Computed values

Compound & Symmetry & Functional & Remark & Result \\
\hline
Dy2SiPo & R-3m & DFT (r2SCAN) & 4f moments left out & magnetic moment per formula unit 0.00 μB \\
In$_4$HgGe$_4$Si$_5$As$_6$ & Cc & DFT (r2SCAN) & - & total magnetic moment per formula unit 0.00 μB \\
ZnCu$_2$GeTe$_3$S & Cm & hybrid DFT (HSE06) & - & net magnetic moment 0.00 μB/formula unit \\
BaSb$_2$Te$_4$ & Cmcm & r2SCAN+rVV10 & - & total spin moment 0.00 μB/formula unit \\